Calculated properties

| formula | space group | case | theory | migration barrier [eV] |
|---|---|---|---|---|
| P2O5 | Fdd2, orthorhombic | electron trapped by its own lattice distortion | r2SCAN | 1.52 |